We ran r²SCAN+rVV10 on the (112) surface plane of Ga1 Ge2 In1 Te1 [Imma] and found that its surface energy is 0.7 J/m2.

When the (312) surface plane of Ag9 Al2 K1 [I41/amd] is calculated with DFT-r2SCAN, the surface energy is 0.8 J/m2.